Task: estimate the DFT-r2SCAN result for the silver scandium gallium sulfide Ag2ScGaS4 (#82).
Answer: formation enthalpy -0.96 eV/atom

Task: estimate the BLYP result for LaPd2Ag3 intermetallic (#191).
Answer: formation enthalpy -0.45 eV/atom

Task: estimate the r2SCAN+rVV10 result for C10H12N4O5 (#2).
Answer: formation enthalpy -0.43 eV/atom

Task: estimate the DFT-r2SCAN result for the gallium boride Ga2B3 (#12).
Answer: formation enthalpy 0.08 eV/atom

Task: estimate the DFT-HSE06 result for Al6N2P2SbAs (P1).
Answer: formation enthalpy -0.63 eV/atom

Q: What does r2SCAN+rVV10 give for Br1 I2 In1 (#1)?
A: The formation enthalpy is -0.74 eV/atom.

Task: estimate the vdW-DF2 result for LaFe3Ge2 (P63/mmc) (spins ferromagnetic).
Answer: formation enthalpy -0.28 eV/atom

Q: What does r2SCAN+rVV10 give for bismuth diselenide (#12)?
A: The formation enthalpy is -0.30 eV/atom.

Task: estimate the DFT-HSE06 result for the neodymium molybdenum oxide Nd2Mo4O15 (#2).
Answer: formation enthalpy -2.41 eV/atom

Task: estimate the DFT-HSE06 result for BaAg5Zn2 intermetallic (#71) (remark: doubtful: it includes the strain energy of another functional's geometry).
Answer: formation enthalpy -0.07 eV/atom

Q: What does r2SCAN+rVV10 give for Ac1 Rb1 Si1 Te4 (#11)?
A: The formation enthalpy is -1.09 eV/atom.

Q: What does DFT-r2SCAN give for Mg9In2Ga (P4/mmm)?
A: The formation enthalpy is -0.10 eV/atom.

Q: What does DFT (LDA) give for CaH2Te2 (P-3m1) (remark: doubtful: it includes the strain energy of another functional's geometry)?
A: The formation enthalpy is -0.49 eV/atom.

Task: estimate the PET-OMat-S+D3(BJ) (machine-learned potential) result for the indium gallium sulfide In5Ga3S8 (#8).
Answer: formation enthalpy -0.63 eV/atom

Task: estimate the PBE0 result for alpha-NiS (P63/mmc).
Answer: formation enthalpy -0.80 eV/atom
As measured, NiS (P63/mmc) has a formation enthalpy of -92.8 kJ/mol (NiAs type, 298 K).

Q: What does r2SCAN+D3(BJ) give for the beryllium zinc sulfide BeZnS2 (#26) (remark: doubtful: it includes the strain energy of another functional's geometry)?
A: The formation enthalpy is -1.12 eV/atom.

Q: What does DFT-PBEsol give for the magnesium zinc carbide MgZnC (#156) (3/3 SL)?
A: The formation enthalpy is 0.44 eV/atom.

Q: What does DFT (LDA) give for B1 In2 P3 (#119) (remark: doubtful: it includes the strain energy of another functional's geometry)?
A: The formation enthalpy is 0.04 eV/atom.

Q: What does DFT-r2SCAN give for Ba2ScZrO6 (Fm-3m)?
A: The formation enthalpy is -3.32 eV/atom.

Q: What does DFT-r2SCAN give for Cd1 Mg2 Se4 Te1 Zn2 (#8) (ordered, space group Cm, 47% unlike pairs)?
A: The formation enthalpy is -0.96 eV/atom.

Q: What does DFT-r2SCAN give for the strontium molybdenum oxide SrMo2O5 (#51)?
A: The formation enthalpy is -2.43 eV/atom.

Q: What does DFT-PBEsol give for Ni3Sn2In intermetallic (#63)?
A: The formation enthalpy is -0.24 eV/atom.

Task: estimate the DFT-r2SCAN result for Ga1 La1 Ni1 P1 Rh1 (#129).
Answer: formation enthalpy -0.99 eV/atom

Q: What does vdW-DF-cx give for Y3Sc2Al3O12 garnet?
A: The formation enthalpy is -3.55 eV/atom.

Q: What does r2SCAN+rVV10 give for Ge2Br3Cl (C2/m)?
A: The formation enthalpy is -0.64 eV/atom.

Task: estimate the DFT-r2SCAN result for nickel(II) tungstate (#13).
Answer: formation enthalpy -1.98 eV/atom
In experiments on it, the formation enthalpy is -1128 kJ/mol (298 K).

Q: What does DFT-PBEsol give for Ru2CuAl (Fm-3m)?
A: The formation enthalpy is -0.06 eV/atom.

Task: estimate the DFT-HSE06 result for HgIn2S4 (Fd-3m).
Answer: formation enthalpy -0.58 eV/atom

Q: What does r2SCAN+rVV10 give for Mg2P2O6·10H2O (#8)?
A: The formation enthalpy is -1.45 eV/atom.

Task: estimate the r2SCAN+U result for Fe7 O48 P12 Te1 (#1).
Answer: formation enthalpy -1.89 eV/atom

Q: What does r2SCAN+rVV10 give for the silver copper bismuth antimonide Ag4Cu4BiSb3 (#215) (remark: doubtful: it includes the strain energy of another functional's geometry)?
A: The formation enthalpy is 0.08 eV/atom.

Task: estimate the DFT-PBEsol result for AgCu4PtSn2 (Pmm2).
Answer: formation enthalpy -0.10 eV/atom